Task: estimate the r2SCAN result for ZrPd₆Sn [P4/mmm].
Answer: density of states at the Fermi energy 0.21 per eV per atom

Task: estimate the r2SCAN result for RuPt₈ [I4/mmm].
Answer: density of states at the Fermi energy 0.92 per eV per atom

Task: estimate the r2SCAN result for ScAgIn [P6̄2m].
Answer: density of states at the Fermi energy 0.38 per eV per atom

Q: What does r2SCAN give for Y₅PdIn₄ [P4/mmm]?
A: The density of states at the Fermi energy is 0.54 per eV per atom.

Task: estimate the r2SCAN result for SrPd₂Zn₃ [Cmcm].
Answer: density of states at the Fermi energy 0.37 per eV per atom

Task: estimate the r2SCAN result for Ca5Au2Cd [I4/mcm].
Answer: density of states at the Fermi energy 0.66 per eV per atom

Q: What does r2SCAN give for Hf2TiNiPd3As4 [Pm]?
A: The density of states at the Fermi energy is 0.11 per eV per atom.

Task: estimate the r2SCAN result for CaYGa₃ [Cmcm].
Answer: density of states at the Fermi energy 0.42 per eV per atom

Q: What does r2SCAN give for K₃CuF₇ [P4/mbm]?
A: The density of states at the Fermi energy is 0.61 per eV per atom.

Task: estimate the r2SCAN result for Ti3Mn2In [P4/mmm].
Answer: density of states at the Fermi energy 0.40 per eV per atom

Q: What does r2SCAN give for Ni15CuGe4 [P4/mmm]?
A: The density of states at the Fermi energy is 0.70 per eV per atom.

Task: estimate the r2SCAN result for Mn3Pt12Sb [P4/mmm].
Answer: density of states at the Fermi energy 0.69 per eV per atom

Task: estimate the r2SCAN result for BaPd₄In₄ [I4/m].
Answer: density of states at the Fermi energy 0.40 per eV per atom

Q: What does r2SCAN give for ScRh₄ZnIn₂ [P4/mmm]?
A: The density of states at the Fermi energy is 0.17 per eV per atom.

Q: What does r2SCAN give for SrInSn2 [P4/mmm]?
A: The density of states at the Fermi energy is 0.45 per eV per atom.

Task: estimate the r2SCAN result for Mn₂PdAu₂ [C2/m].
Answer: density of states at the Fermi energy 0.34 per eV per atom

Q: What does r2SCAN give for Nb₂Pd₃Pt₄ [C2/m]?
A: The density of states at the Fermi energy is 0.54 per eV per atom.

Task: estimate the r2SCAN result for Mg₅Ag₄ [I4/mmm].
Answer: density of states at the Fermi energy 0.27 per eV per atom

Q: What does r2SCAN give for Y₄ZnN₂S [P6̄m2]?
A: The density of states at the Fermi energy is 0.28 per eV per atom.

Task: estimate the r2SCAN result for NbNi₄Rh [F4̄3m].
Answer: density of states at the Fermi energy 0.61 per eV per atom

Task: estimate the r2SCAN result for ScMg3Rh3 [Cmmm].
Answer: density of states at the Fermi energy 0.33 per eV per atom

Q: What does r2SCAN give for YNb₂B₆ [P6/mmm]?
A: The density of states at the Fermi energy is 0.23 per eV per atom.

Q: What does r2SCAN give for TiCoSi [P2₁/m]?
A: The density of states at the Fermi energy is 0.40 per eV per atom.

Q: What does r2SCAN give for Zn₃In [Cmcm]?
A: The density of states at the Fermi energy is 0.25 per eV per atom.